formula & space group & theory & result \\
\hline
CaYAgTe$_2$Se & #63 & r²SCAN+rVV10 & C$_{11}$ 89.2 GPa; C$_{12}$ 32.7 GPa; C$_{13}$ 30.0 GPa; C$_{22}$ 84.8 GPa; C$_{23}$ 30.8 GPa; C$_{33}$ 81.4 GPa \\
Mg$_3$Au$_3$Zn$_2$ & #71 & r2SCAN meta-GGA & C$_{44}$ 1.4 GPa; C$_{55}$ 57.4 GPa; C$_{66}$ 58.0 GPa \\
C5H6N2OS & P21/c & r²SCAN+rVV10 & C$_{44}$ 8.3 GPa; C$_{55}$ 18.6 GPa; C$_{66}$ 5.2 GPa; C$_{15}$ 7.1 GPa; C$_{25}$ 4.9 GPa; C$_{35}$ 15.9 GPa \\
Ag$_2$BeSiTe$_4$ & #82 & r²SCAN+rVV10 and r²SCAN & C$_{11}$ 73.6 GPa; C$_{12}$ 42.9 GPa; C$_{13}$ 45.1 GPa; C$_{33}$ 63.6 GPa; C$_{44}$ 25.4 GPa; C$_{66}$ 27.8 GPa \\
Nb$_{10}$Si$_3$B$_3$ & #42 & r2SCAN meta-GGA & C$_{44}$ 165 GPa; C$_{55}$ 167 GPa; C$_{66}$ 164 GPa \\
Ca$_2$Pt$_2$InSn$_3$ & #8 & r2SCAN meta-GGA & C$_{44}$ 63.0 GPa; C$_{55}$ 34.9 GPa; C$_{66}$ 32.5 GPa; C$_{15}$ 2.2 GPa; C$_{25}$ 1.6 GPa; C$_{35}$ 0.4 GPa \\
TiIrPd & #63 & r2SCAN meta-GGA & C$_{44}$ 115 GPa; C$_{55}$ 126 GPa; C$_{66}$ 74.3 GPa \\
V$_6$PtGa$_5$ & #71 & r2SCAN meta-GGA & C$_{44}$ 104 GPa; C$_{55}$ 113 GPa; C$_{66}$ 126 GPa \\
Ba6Pd2Cu & C2/m & r²SCAN+rVV10 & C$_{44}$ 5.2 GPa; C$_{55}$ 5.7 GPa; C$_{66}$ 7.7 GPa; C$_{15}$ 1.8 GPa; C$_{25}$ 1.2 GPa; C$_{35}$ 3.9 GPa \\
Mg$_5$Au$_3$ & #140 & r2SCAN meta-GGA & C$_{11}$ 135 GPa; C$_{12}$ 60.2 GPa; C$_{13}$ 34.1 GPa; C$_{33}$ 158 GPa; C$_{44}$ 18.4 GPa; C$_{66}$ 43.4 GPa \\
C$_6$H$_2$Ag$_2$N$_2$O$_4$ & #78 & r²SCAN+rVV10 & C$_{11}$ 82.0 GPa; C$_{12}$ 38.3 GPa; C$_{13}$ 25.2 GPa; C$_{33}$ 36.5 GPa; C$_{44}$ 7.7 GPa; C$_{66}$ 25.2 GPa \\
Ruddlesden-Popper Ba$_3$Zr$_2$S$_7$ & #139 & r²SCAN+rVV10 & C$_{11}$ 141 GPa; C$_{12}$ 29.4 GPa; C$_{13}$ 35.1 GPa; C$_{33}$ 124 GPa; C$_{44}$ 25.0 GPa; C$_{66}$ 30.1 GPa \\